When Tb$_{3}$CuSiS$_{7}$ (space group P6$_{3}$, #173) (at 300 K) is calculated with r²SCAN, the lattice thermal conductivity within one 100 nm grain (a) is 1.3 W/(m K), the lattice thermal conductivity within one 100 nm grain (b) is 1.3 W/(m K) and the lattice thermal conductivity within one 100 nm grain (c) is 1.9 W/(m K).
When LaCe2Fe3Ge9 (space group Fmm2) (+1% biaxial strain in the (001) plane) is calculated with r²SCAN, the theoretical band gap is 0.00 eV.
We ran r2SCAN+rVV10 on C$_{4}$H$_{5}$BrN$_{2}$S (space group Pca2$_{1}$, #29) and found that its elastic constant (C11) is 30.4 GPa, its elastic constant (C12) is 11.5 GPa, its elastic constant (C13) is 12.4 GPa, its elastic constant (C22) is 15.0 GPa, its elastic constant (C23) is 15.7 GPa and its elastic constant (C33) is 19.3 GPa.
We ran r2SCAN+rVV10 on GaSb(110) (F$\bar{4}$3m) on SnTe(110) (Fm$\bar{3}$m) and found that its work of separation is 0.80 J/m², its shortest distance across is 2.73 Å and its interface dipole is 0.14 eV.
We ran r²SCAN on a (110) slab of tetragonal strontium zirconium oxide (top layer Sr$_{2}$O$_{2}$, then O, from the bulk band edges) and found that its surface ionization energy is 4.62 eV.
When conduction electrons in Ba(IO$_{3}$)$_{2}$ (barium iodate) (space group C2/c, #15) is calculated with HSE06 + spin-orbit coupling, the highest power factor over relaxation time (300 K) is 14 ×10¹⁰ W/(m K² s), the highest power factor over relaxation time (600 K) is 28 ×10¹⁰ W/(m K² s) and the highest power factor over relaxation time (900 K) is 37 ×10¹⁰ W/(m K² s).
We ran r²SCAN on M-YTaO4 (space group C2/c) (at 300 K) and found that its lattice thermal conductivity within one 100 nm grain (a) is 4.7 W/(m K), its lattice thermal conductivity within one 100 nm grain (b) is 3.1 W/(m K) and its lattice thermal conductivity within one 100 nm grain (c) is 4.7 W/(m K).
We ran r2SCAN+rVV10 on NaAg$_{2}$PuCl$_{6}$ (space group R$\bar{3}$, #148) and found that its net moment is 0.50 μB/atom.
We ran r2SCAN+rVV10 on C$_{7}$H$_{13}$ClOPdS (space group P$\bar{1}$, #2) and found that its electrons per atom (filled shells, O 2p) is 4.6, its band centre from the valence band top (filled shells, O 2p) is -3.27 eV, its electrons per atom (filled shells, S 3p) is 3.8, its band centre from the valence band top (filled shells, S 3p) is -3.61 eV, its electrons per atom (filled shells, Cl 3p) is 5.5 and its band centre from the valence band top (filled shells, Cl 3p) is -2.93 eV.
When MgFeTi$_{4}$O$_{10}$ (space group Amm2, #38) is calculated with r2SCAN+U and HSE06, the elastic constant (C11) is 279 GPa, the elastic constant (C12) is 117 GPa, the elastic constant (C13) is 103 GPa, the elastic constant (C22) is 319 GPa, the elastic constant (C23) is 158 GPa and the elastic constant (C33) is 290 GPa.
We ran r2SCAN+rVV10 on amorphous tantalum zirconium barium oxide (Ta$_{0.6}$Zr$_{0.32}$Ba$_{0.08}$O$_{2.22}$) (remark: a learned potential made the glass; this method failed its lab check; its conductivities tend to be low) and found that its Allen-Feldman thermal conductivity (100 K) is 0.386 W/(m K), its Allen-Feldman thermal conductivity (150 K) is 0.529 W/(m K), its Allen-Feldman thermal conductivity (200 K) is 0.635 W/(m K), its Allen-Feldman thermal conductivity (250 K) is 0.713 W/(m K), its Allen-Feldman thermal conductivity (400 K) is 0.841 W/(m K) and its Allen-Feldman thermal conductivity (500 K) is 0.882 W/(m K).
We ran r2SCAN with HSE06 band edges on a Ti$_{2}$AlC/6H-SiC(0001) Schottky contact (remark: this method failed its lab check) and found that its electron barrier is 0.76 eV and its hole barrier is 2.15 eV.
When MgTi$_{2}$B$_{6}$ (space group P6/mmm, #191) is calculated with r²SCAN, the density is 3.84 g/cm³, the energy above competing phases is 10 meV/atom, the cohesive energy is 6.15 eV/atom and the states at Fermi level is 0.09 per eV per atom.
We ran r²SCAN on Hf$_{2}$FeGa (space group P4/mmm, #123) and found that its electrons per atom (filled shells, Ga 4p) is 2.4 and its band centre from the Fermi level (filled shells, Ga 4p) is -3.09 eV.
We ran mBJ on MgSnP2O8 (space group C2/m) (-0.5% biaxial strain in the (010) plane) and found that its theoretical band gap is 4.88 eV.
We ran r2SCAN with HSE06 band edges on a Mg-for-Y substitution in Y$_{2}$Si$_{2}$O$_{7}$ (YDS) (space group P2$_{1}$/m, #11) (remark: further charges may be stable) and found that its transition level above valence band (0/-1) is 1.84 eV and its transition level below conduction band (0/-1) is 5.23 eV.
We ran r2SCAN + spin-orbit coupling on Sr$_{2}$Zn$_{2}$Sb$_{2}$O (space group P6$_{3}$/mmc, #194) and found that its r2SCAN gap with the coupling is 0.72 eV.
When VBSe$_{3}$ (space group R$\bar{3}$, #148) (at 600 K) is calculated with r2SCAN+rVV10 (remark: metallic, and in good metals electrons carry most of the heat; the lattice part leaves out scattering by electrons, so may be too high), the lattice thermal conductivity within one 100 nm grain (a) is 3.5 W/(m K), the lattice thermal conductivity within one 100 nm grain (b) is 3.5 W/(m K) and the lattice thermal conductivity within one 100 nm grain (c) is 0.64 W/(m K).
We ran HSE on C$_{5}$H$_{12}$ClNO$_{2}$ (space group P2$_{1}$, #4) and found that its theoretical band gap is 6.65 eV.
We ran GGA-PBEsol on chalcopyrite cadmium silicon diphosphide (at 1 GPa) and found that its lowest optical phonon at the zone centre (negative if imaginary) is 61.55 cm⁻¹, its mean lattice thermal conductivity at 300 K is 11.95 W/(m K), its lattice thermal conductivity across the c axis at 300 K is 12.41 W/(m K), its lattice thermal conductivity along the c axis at 300 K is 11.03 W/(m K) and its mean lattice thermal conductivity at 300 K with a single isotope of each element is 12.31 W/(m K). In experiments on CdSiP2 (chalcopyrite, I-42d) at ambient pressure, the thermal conductivity is 13.6 W/(m K) (single crystal).
When NdTe(100) (Fm$\bar{3}$m) on AlN(10$\bar{1}$0) (P6$_{3}$mc) is calculated with r2SCAN+rVV10 (remark: this method failed a lab check: work of separation), the work of separation is 1.22 J/m².
We ran r2SCAN with HSE06 band edges on Te on the Ca site in double perovskite tricalcium tellurate (site 2a at 0 0 0, in the growth that favours it most) (remark: further charges may be stable) and found that its formation energy with Fermi level at valence band top (charge +4) is -6.71 eV, its formation energy with Fermi level at valence band top (charge +3) is -4.67 eV, its formation energy with Fermi level at valence band top (charge +2) is -3.24 eV, its formation energy with Fermi level at valence band top (charge +1) is 0.46 eV, its formation energy with Fermi level at valence band top (charge 0) is 3.99 eV and its formation energy with Fermi level at valence band top (charge -1) is 7.99 eV.
We ran r²SCAN on MgAgZn (space group Immm) and found that its interband ε2 (0.5 eV) is 69, its interband ε2 (0.75 eV) is 59, its interband ε2 (1 eV) is 49, its interband ε2 (1.25 eV) is 28, its interband ε2 (1.5 eV) is 17 and its interband ε2 (2 eV) is 14.
When ZrGaSn (space group Cmcm, #63) is calculated with r²SCAN, the states at the Fermi level per eV per atom of its element (Zr 4d) is 0.84, the states at the Fermi level per eV per atom of its element (Ga 4s) is 0.047, the states at the Fermi level per eV per atom of its element (Ga 4p) is 0.21, the states at the Fermi level per eV per atom of its element (Sn 5s) is 0.029 and the states at the Fermi level per eV per atom of its element (Sn 5p) is 0.23.
When Mg3Au2Sn (space group P4/mmm) is calculated with r²SCAN, the width of hyperbolic range is 0.00 eV and the mean interband ε2 from 800 to 2500 nm is 38.
When Pd$_{6}$BiTe (space group P4/mmm, #123) is calculated with r²SCAN, the resistivity times mean free path along worst axis is 19.3 ×10⁻¹⁶ Ω m².
We ran HSE on a neutral In vacancy (site 1 of 2) in ScIn3Al4N8 (space group C2) (32-atom cell) (remark: doubtful: the cell, or its vacuum, may be too small for this result) and found that its mean outward shift of the defect site's first shell of neighbours is 0.425 Å and its largest shift of a host atom is 0.758 Å.
When SrBiO(AsO$_{4}$) (space group P$\bar{1}$, #2) is calculated with r²SCAN, the mean Bader basin volume (Sr) is 16.7 Å³, the mean Bader basin volume (Bi) is 21.1 Å³, the mean Bader basin volume (As) is 7.9 Å³ and the mean Bader basin volume (O) is 16.1 Å³.
When a Zr-for-La substitution in La$_{3}$InO$_{6}$ (space group Cmc2$_{1}$, #36) (site 8b at 0.2 0.39 0.04, in the growth that favours it most) is calculated with r2SCAN with HSE06 band edges (remark: further charges may be stable), the formation energy with Fermi level in mid gap is 0.44 eV.
When Se (space group Cc) is calculated with r2SCAN + spin-orbit coupling, the valence spin splitting is 100 meV, the valence spin splitting coefficient α is 0.63 eV Å and the conduction spin splitting is 28 meV.
When PdSnSe3 (space group C2/m) is calculated with r2SCAN + spin-orbit coupling (remark: The undoped crystal's own electrons and holes change the coefficient by 10 μV/K or more up to 10¹⁹ per cm³ at 900 K, and the second set's often at heavier doping and lower temperature too. Those values hang on the gap, and on giving electrons and holes the same relaxation time. r2SCAN usually makes a gap too narrow), the undoped conductivity over relaxation time (best conducting, 600 K) is 0.0024 ×10¹⁸ per Ω m s, the undoped conductivity over relaxation time (best conducting, 900 K) is 0.059 ×10¹⁸ per Ω m s, the undoped conductivity over relaxation time (second, 600 K) is 0.0022 ×10¹⁸ per Ω m s, the undoped conductivity over relaxation time (second, 900 K) is 0.057 ×10¹⁸ per Ω m s, the undoped conductivity over relaxation time (third, 600 K) is 0.0010 ×10¹⁸ per Ω m s and the undoped conductivity over relaxation time (third, 900 K) is 0.026 ×10¹⁸ per Ω m s.
We ran r²SCAN on the Ta(4f) photoemission peak of M'-gadolinium orthotantalate (reference: tantalum, in space group 229) and found that its binding energy from the valence band top is 23.34 eV, its binding energy shift is 1.74 eV, its initial state part of the shift is -0.16 eV and its screening part of the shift is 1.90 eV.